P vacancy in AgScP2S6 (space group P-31c) (in the growth that favours it most) was studied in r2SCAN+rVV10 with HSE06 band edges, where its formation energy at the VBM for charge state +1 equals 0.64 eV, its formation energy at the VBM for charge state 0 equals 2.12 eV and its formation energy at the VBM for charge state -1 equals 3.61 eV.

The H interstitial in wurtzite-stannite Cu2MgSe4Si (in the growth regime where the defect forms most readily) was studied in r2SCAN with HSE06 band edges, where its formation energy at the VBM for charge state +1 equals 1.07 eV and its formation energy at the VBM for charge state -1 equals 2.77 eV.

Within r2SCAN+rVV10 with HSE06 band edges, Tm on Zn's site in ZnSiSb2 (space group I-42d) (in the growth that favours it most) is found to have a formation energy at the VBM for charge state +1 of 2.09 eV, a formation energy at the VBM for charge state 0 of 2.84 eV, a formation energy at the VBM for charge state -1 of 3.63 eV, a formation energy at the VBM for charge state -2 of 5.05 eV and a formation energy at the VBM for charge state -3 of 5.66 eV.

A substitutional As impurity at the Si site in low quartz (silicon(IV) oxide) (in the growth regime where the defect forms most readily) was studied in r2SCAN with HSE06 band edges, where its formation energy at the VBM for charge state +1 equals -2.26 eV, its formation energy at the VBM for charge state 0 equals 1.96 eV and its formation energy at the VBM for charge state -1 equals 6.46 eV.

A substitutional Mn impurity at the Mg site in CdMgO2 (space group R-3m, rhombohedral) (in the growth regime where the defect forms most readily) was studied in r2SCAN with HSE06 band edges, where its formation energy at the VBM for charge state +2 equals -4.40 eV, its formation energy at the VBM for charge state +1 equals -2.30 eV and its formation energy at the VBM for charge state 0 equals 0.23 eV.

Within r2SCAN with HSE06 band edges, Na on Ta's site in NaTa3O8 (space group Ibam) (site 8j at 0.24 0.26 0, in the growth that favours it most) is found to have a formation energy at the VBM for charge state +3 of 2.16 eV, a formation energy at the VBM for charge state +1 of 4.83 eV, a formation energy at the VBM for charge state 0 of 6.19 eV, a formation energy at the VBM for charge state -1 of 7.96 eV and a formation energy at the VBM for charge state -3 of 12.16 eV.

A substitutional Ni impurity at the vanadium site in V2O5 (divanadium pentoxide) (space group C2/m, monoclinic) (Δμ from equilibrium with the host's decomposition products) was studied in r2SCAN+rVV10 with HSE06 band edges (remark: further charges may be stable), where its formation energy at the VBM for charge state +3 equals -0.67 eV, its formation energy at the VBM for charge state +2 equals -0.17 eV, its formation energy at the VBM for charge state +1 equals 1.83 eV, its formation energy at the VBM for charge state 0 equals 3.94 eV, its formation energy at the VBM for charge state -1 equals 5.74 eV and its formation energy at the VBM for charge state -2 equals 8.48 eV.

Interstitial Bi in roterbärite (BiCuPdSe3) (in the growth regime where the defect forms most readily) was studied in r2SCAN with HSE06 band edges, where its formation energy at the VBM for charge state +3 equals 0.33 eV.

Mn on In's site in YInO3 (space group P63cm) (in the growth that favours it most) was studied in r2SCAN with HSE06 band edges (remark: further charges may be stable), where its formation energy at the VBM for charge state -1 equals 3.33 eV.

Interstitial O in α-PbO2-type germanium(IV) oxide (in the growth regime where the defect forms most readily) was studied in r2SCAN with HSE06 band edges (remark: further charges may be stable), where its formation energy at the VBM for charge state +1 equals 3.97 eV, its formation energy at the VBM for charge state 0 equals 5.56 eV, its formation energy at the VBM for charge state -1 equals 10.24 eV and its formation energy at the VBM for charge state -2 equals 14.25 eV.

A substitutional Si impurity at the Ge site in half-Heusler GePtTi (space group F-43m, cubic) (in the growth regime where the defect forms most readily) was studied in r2SCAN with HSE06 band edges, where its formation energy at the VBM for charge state 0 equals 0.01 eV.

A substitutional Cl impurity at the O site in O2RbSm (space group R-3m, rhombohedral) (in the growth regime where the defect forms most readily) was studied in r2SCAN with HSE06 band edges (remark: further charges may be stable), where its formation energy at the VBM for charge state 0 equals 3.78 eV.

A vacant Zn site in nowackiite (As4Cu6S12Zn3) (in the growth regime where the defect forms most readily) was studied in r2SCAN with HSE06 band edges (remark: further charges may be stable), where its formation energy at the VBM for charge state -2 equals 1.51 eV.

Within r2SCAN with HSE06 band edges, a substitutional vanadium impurity at the Ta site in wolframite-type gallium orthotantalate (in the growth regime where the defect forms most readily) (remark: further charges may be stable) is found to have a formation energy at the VBM for charge state -2 of 7.62 eV and a formation energy at the VBM for charge state -3 of 12.69 eV.

Within r2SCAN+rVV10 with HSE06 band edges, Cd vacancy in Cd3BeTe4 (space group I-42m) (site 2a at 0 0 0, in the growth that favours it most) is found to have a formation energy at the VBM for charge state +2 of 1.53 eV, a formation energy at the VBM for charge state -1 of 2.08 eV and a formation energy at the VBM for charge state -2 of 2.74 eV.

Within r2SCAN+rVV10 with HSE06 band edges, Ge vacancy in alpha-GeTe (space group R3m) (in the growth that favours it most) is found to have a formation energy at the VBM for charge state 0 of 0.03 eV, a formation energy at the VBM for charge state -1 of 0.03 eV and a formation energy at the VBM for charge state -2 of 0.03 eV.